BaGd2PtO5 (P4/mbm), at 600 K
functional: r²SCAN
cubic anharmonic force as a percentage of the harmonic force at classical thermal displacements: 22
percent 4-phonon contribution to τ⁻¹ of heat-carrying phonons: 16
100 × κC/(κP + κC): 33

AgHg2BSe4 (I-4)
functional: r2SCAN+rVV10
slope of ω(P) for the highest-energy phonon: 11.1 cm-1/GPa
mode Grüneisen parameter of the highest-frequency phonon: 1.32
lowest mode Grüneisen constant from 50 cm-1 upwards: 1.0
incompressibility: 64 GPa

CdThV2O8 (I-4m2)
functional: HSE
theoretical smallest direct gap: 4.61 eV
theoretical electronic band gap Eg with SOC included: 4.62 eV
theoretical lowest direct energy gap with spin–orbit effects: 4.62 eV

TaNb2MoCo12 (I4mm, tetragonal), neutral Mo(Co) (site 3 of 4), 32-atom supercell, referenced to the pure elements
functional: GGA-PBEsol
formation enthalpy: 1.18 eV

antiperovskite Ti3InC (Pm-3m, cubic)
functional: r²SCAN
shear modulus G: 99 GPa
Young's modulus: 245 GPa

YMnSi2 (Cmcm, orthorhombic)
functional: r²SCAN
theoretical band gap Eg: 0.00 eV

Fm-3m NiSi2(111) on Fd-3m Bi2Ru2O7(111)
functional: r2SCAN+rVV10
ideal work of separation: 3.46 J m-2
minimum interfacial distance: 1.67 angstrom

NbCr2C2N (Amm2, orthorhombic), fixed NbW2C2N cell
functional: GGA-PBEsol
lowest zone-centre optic mode frequency (negative when imaginary): 192.3 cm-1

Cs2FeF5 (P4/mmm, tetragonal)
functional: GGA-PBEsol
net magnetic moment μ: 0.00 μB per atom

Sn4SbTe3(100) (I4/mmm, tetragonal)
functional: r2SCAN+rVV10
surface energy σ: 0.40 J m-2

LiNb6Cl19 (Pmma), self-trapped electron
functional: r2SCAN+rVV10
self-trapping energy EST: 0.17 eV
level position below the CBM: 0.42 eV
structural distortion energy ΔE_dist: 0.25 eV

chromic phosphate (CrPO4) (Imma, orthorhombic)
functional: r2SCAN+U shifted to the HSE06 gap
refractive index n along [100] at λ = 589 nm: 1.75
refractive index at 589 nm for light polarized along b: 1.83
refractive index n in the crystallographic c direction at λ = 589 nm: 1.80